At the HSE06 level, RhNb3P6O24 [No. 146] shows a computed electronic band gap of 3.35 eV.
At the r2SCAN level, NiNbSi2 [No. 129] shows a frequency of the lowest Γ-point optical mode (negative values denote imaginary frequencies) of 154.7 cm-1.
According to r2SCAN+rVV10, melt-quenched amorphous Ge13S49Se27Te11 (remark: a learned potential made the glass) has a mass density ρm of 3.40 g/cm3.
At the r2SCAN+rVV10 level, the (010) facet of MnCuSrTe3 [No. 11] (4.1-Å-thick slab) shows a net magnetic moment μ of 0.67 μB/atom.
At the r2SCAN+SOC level, conduction-band electrons in SnLaF7 [No. 14] shows a Seebeck coefficient at 600 K and a carrier concentration of 1e+18 cm⁻³ of -573 μV K⁻¹, a Seebeck coefficient at 600 K and a carrier concentration of 1e+19 cm⁻³ of -375 μV K⁻¹ and a Seebeck coefficient at 600 K and a carrier concentration of 1e+20 cm⁻³ of -186 μV K⁻¹.
According to r2SCAN, Na2GeO3 [No. 36] has a Fröhlich polaron coupling constant αe of conduction-band electrons of 2.14, an Eb of the large electron polaron of 132.5 meV, an electron large-polaron effective mass of 0.659 m₀, a high-frequency relative permittivity used in polaron modelling of 2.57, a zero-frequency permittivity ε(0) used in polaron modelling of 5.7 and a mean LO-phonon energy ELO of 60 meV.
According to HSE06, Mg on Ga's site in Ga2SiS [I-42d] has a (0/+) level relative to the valence band maximum of 0.31 eV, a (0/+) level's depth below the conduction band minimum of 1.81 eV, a (-/0) level relative to the valence band maximum of 0.77 eV and a (-/0) level's depth below the conduction band minimum of 1.35 eV.
At the r2SCAN level, the (110) surface of TiTaNbRh [F-43m] (8.9 Å film) shows a DOS within ~0.2 eV of EF of 1.073 states/eV per atom.